Within HSE06+SOC, holes in monoclinic dilithium naphthalenedicarboxylate (space group No. 14) is found to have a thermoelectric power at 900 K and a carrier density of 1e+18 cm⁻³ of 765 uV/K, a thermoelectric power at 900 K and a carrier density of 1e+19 cm⁻³ of 566 uV/K, a thermoelectric power at 900 K and a carrier density of 1e+20 cm⁻³ of 367 uV/K and a thermoelectric power at 900 K and a carrier density of 1e+21 cm⁻³ of 162 uV/K.
Within r2SCAN+SOC, holes in tetragonal indium sulfide is found to have a thermoelectric power at 900 K and a carrier density of 1e+18 cm⁻³ of 718 uV/K, a thermoelectric power at 900 K and a carrier density of 1e+19 cm⁻³ of 525 uV/K, a thermoelectric power at 900 K and a carrier density of 1e+20 cm⁻³ of 327 uV/K and a thermoelectric power at 900 K and a carrier density of 1e+21 cm⁻³ of 136 uV/K.
Electrons in In2GeS4 (space group Pnma) was studied in r2SCAN+SOC (remark: The undoped crystal's own electrons and holes change the coefficient by 10 μV/K or more up to 10¹⁸ per cm³ at 900 K, and the second set's often at heavier doping and lower temperature too. Those values hang on the gap, and on giving electrons and holes the same relaxation time. r2SCAN usually makes a gap too narrow. HSE06 gives these bands a gap of 1.30 eV), where its thermoelectric power at 900 K and a carrier density of 1e+18 cm⁻³ equals -475 uV/K, its thermoelectric power at 900 K and a carrier density of 1e+19 cm⁻³ equals -298 uV/K and its thermoelectric power at 900 K and a carrier density of 1e+20 cm⁻³ equals -134 uV/K.
Within r2SCAN+SOC, electrons in SrMg2CrN4 (space group Pmn21) is found to have a thermoelectric power at 900 K and a carrier density of 1e+18 cm⁻³ of -838 uV/K, a thermoelectric power at 900 K and a carrier density of 1e+19 cm⁻³ of -640 uV/K, a thermoelectric power at 900 K and a carrier density of 1e+20 cm⁻³ of -441 uV/K and a thermoelectric power at 900 K and a carrier density of 1e+21 cm⁻³ of -244 uV/K.
Within r2SCAN+SOC, electrons in monoclinic GaZnAgTe3 (space group No. 8) (remark: The undoped crystal's own electrons and holes change the coefficient by 10 μV/K or more up to 10¹⁸ per cm³ at 600 K and up to 10¹⁹ at 900 K, and the second set's often at heavier doping and lower temperature too. Those values hang on the gap, and on giving electrons and holes the same relaxation time. r2SCAN usually makes a gap too narrow. HSE06 gives these bands a gap of 0.83 eV) is found to have a thermoelectric power at 900 K and a carrier density of 1e+18 cm⁻³ of -197 uV/K, a thermoelectric power at 900 K and a carrier density of 1e+19 cm⁻³ of -308 uV/K and a thermoelectric power at 900 K and a carrier density of 1e+20 cm⁻³ of -180 uV/K.
Holes in tetragonal BeLiAs (space group No. 129) was studied in HSE06+SOC, where its thermoelectric power at 900 K and a carrier density of 1e+18 cm⁻³ equals 663 uV/K, its thermoelectric power at 900 K and a carrier density of 1e+19 cm⁻³ equals 465 uV/K, its thermoelectric power at 900 K and a carrier density of 1e+20 cm⁻³ equals 271 uV/K and its thermoelectric power at 900 K and a carrier density of 1e+21 cm⁻³ equals 104 uV/K.
Electrons in monoclinic AgInSe2O8 (space group No. 12) was studied in r2SCAN+SOC, where its thermoelectric power at 900 K and a carrier density of 1e+18 cm⁻³ equals -524 uV/K, its thermoelectric power at 900 K and a carrier density of 1e+19 cm⁻³ equals -328 uV/K and its thermoelectric power at 900 K and a carrier density of 1e+20 cm⁻³ equals -148 uV/K.
Electrons in C4H6N11NaO2 (space group C2/c) was studied in HSE06+SOC, where its thermoelectric power at 900 K and a carrier density of 1e+18 cm⁻³ equals -772 uV/K, its thermoelectric power at 900 K and a carrier density of 1e+19 cm⁻³ equals -574 uV/K, its thermoelectric power at 900 K and a carrier density of 1e+20 cm⁻³ equals -375 uV/K and its thermoelectric power at 900 K and a carrier density of 1e+21 cm⁻³ equals -173 uV/K.
Within HSE06+SOC, holes in orthorhombic ZnBaOSe (space group No. 63) is found to have a thermoelectric power at 900 K and a carrier density of 1e+18 cm⁻³ of 626 uV/K, a thermoelectric power at 900 K and a carrier density of 1e+19 cm⁻³ of 428 uV/K, a thermoelectric power at 900 K and a carrier density of 1e+20 cm⁻³ of 238 uV/K and a thermoelectric power at 900 K and a carrier density of 1e+21 cm⁻³ of 97 uV/K.
Electrons in monoclinic barium gallate (space group No. 9) was studied in r2SCAN+SOC, where its thermoelectric power at 900 K and a carrier density of 1e+18 cm⁻³ equals -518 uV/K, its thermoelectric power at 900 K and a carrier density of 1e+19 cm⁻³ equals -321 uV/K and its thermoelectric power at 900 K and a carrier density of 1e+20 cm⁻³ equals -143 uV/K.
Within r2SCAN+SOC, electrons in tetragonal Sn2Mg2Ba (space group No. 129) (remark: The undoped crystal's own electrons and holes change the coefficient by 10 μV/K or more up to 10²⁰ per cm³ at 300 K, up to 10²⁰ at 600 K and up to 10²¹ at 900 K, and the second set's often at heavier doping and lower temperature too. Those values, of which some even have their sign reversed, hang on the overlap, and on giving electrons and holes the same relaxation time. r2SCAN can close a real gap. HSE06 gives these bands no gap) is found to have a thermoelectric power at 900 K and a carrier density of 1e+18 cm⁻³ of -1 uV/K, a thermoelectric power at 900 K and a carrier density of 1e+19 cm⁻³ of -1 uV/K and a thermoelectric power at 900 K and a carrier density of 1e+21 cm⁻³ of 2 uV/K.
Electrons in LiBaSb (space group P63/mmc) was studied in HSE06+SOC, where its thermoelectric power at 900 K and a carrier density of 1e+18 cm⁻³ equals -640 uV/K, its thermoelectric power at 900 K and a carrier density of 1e+19 cm⁻³ equals -463 uV/K, its thermoelectric power at 900 K and a carrier density of 1e+20 cm⁻³ equals -271 uV/K and its thermoelectric power at 900 K and a carrier density of 1e+21 cm⁻³ equals -115 uV/K.
Electrons in cubic antiperovskite Ca3GeO (space group No. 221) was studied in r2SCAN+SOC (remark: The undoped crystal's own electrons and holes change the coefficient by 10 μV/K or more up to 10¹⁹ per cm³ at 600 K and up to 10¹⁹ at 900 K, and the second set's often at heavier doping and lower temperature too. Those values, of which some even have their sign reversed, hang on the gap, and on giving electrons and holes the same relaxation time. r2SCAN usually makes a gap too narrow. HSE06 gives these bands a gap of 0.44 eV), where its thermoelectric power at 900 K and a carrier density of 1e+18 cm⁻³ equals 18 uV/K, its thermoelectric power at 900 K and a carrier density of 1e+19 cm⁻³ equals -109 uV/K and its thermoelectric power at 900 K and a carrier density of 1e+20 cm⁻³ equals -148 uV/K.
Holes in monoclinic titanium trisulfide (space group No. 11) was studied in r2SCAN+SOC (remark: The undoped crystal's own electrons and holes change the coefficient by 10 μV/K or more up to 10¹⁹ per cm³ at 600 K and up to 10¹⁹ at 900 K, and the second set's often at heavier doping and lower temperature too. Those values hang on the gap, and on giving electrons and holes the same relaxation time. r2SCAN usually makes a gap too narrow. HSE06 gives these bands a gap of 1.08 eV), where its thermoelectric power at 900 K and a carrier density of 1e+18 cm⁻³ equals 62 uV/K, its thermoelectric power at 900 K and a carrier density of 1e+19 cm⁻³ equals 218 uV/K, its thermoelectric power at 900 K and a carrier density of 1e+20 cm⁻³ equals 275 uV/K and its thermoelectric power at 900 K and a carrier density of 1e+21 cm⁻³ equals 127 uV/K.
Within r2SCAN+SOC, holes in SiB3 (space group Imma) is found to have a thermoelectric power at 900 K and a carrier density of 1e+18 cm⁻³ of 721 uV/K, a thermoelectric power at 900 K and a carrier density of 1e+19 cm⁻³ of 524 uV/K, a thermoelectric power at 900 K and a carrier density of 1e+20 cm⁻³ of 332 uV/K and a thermoelectric power at 900 K and a carrier density of 1e+21 cm⁻³ of 171 uV/K.
Within r2SCAN+SOC, electrons in monoclinic Sr5BaTe6 (space group No. 12) is found to have a thermoelectric power at 900 K and a carrier density of 1e+18 cm⁻³ of -624 uV/K, a thermoelectric power at 900 K and a carrier density of 1e+19 cm⁻³ of -426 uV/K, a thermoelectric power at 900 K and a carrier density of 1e+20 cm⁻³ of -233 uV/K and a thermoelectric power at 900 K and a carrier density of 1e+21 cm⁻³ of -79 uV/K.